## TiNbC2 in P4/mmm
r2SCAN results
conventional cell volume (4 atoms): 42.98 Å³

## NaLiCuF₆ in P312
PBEsol results
conventional cell volume (9 atoms): 108.8 Å³

## CdI2-type MnI₂
r2SCAN+rVV10 results
conventional cell volume (3 atoms): 100.2 Å³
volume per atom: 33.39 Å³

## BaInSnH in P3m1
SevenNet-l3i5 (machine-learned potential) results
conventional cell volume (4 atoms): 110.5 Å³

## MgScCu₃Ag in R3m
r2SCAN+SOC results
conventional cell volume (hexagonal axes, Z = 3): 279.0 Å³

## Ga₂B₂As₃Sb in R3m
HSE06 results
conventional cell volume (hexagonal axes, Z = 3): 461.8 Å³

## In2TeO6 in Pnnm
r2SCAN results
conventional cell volume (Z = 2): 240.3 Å³

## LaSi2 in P6/mmm
r2SCAN results
conventional cell volume (Z = 1): 65.07 Å³
volume per atom: 21.69 Å³